[r²SCAN] CsSiB3O7 in #33: me*[010] = 0.51 m_0, effective electron mass in the a direction = 0.52 m_0, electron m* (∥ c) = 0.58 m_0
[GGA-PBEsol] Mg8S5Se2Te in #156: directional harmonic mean hole mass ⟨1/mh*⟩⁻¹ = 0.444 m_0